Computed values

[r2SCAN+D3(BJ)] InBN₂ [R3, no. 146]: unit cell volume (hexagonal axes) = 440.4 Å³, number of formula units Z = 9, volume per atom = 12.23 Å³
[SevenNet-0 (machine-learned potential)] CuAl₆ [I4/mmm, no. 139]: unit cell volume (14 atoms) = 219.2 Å³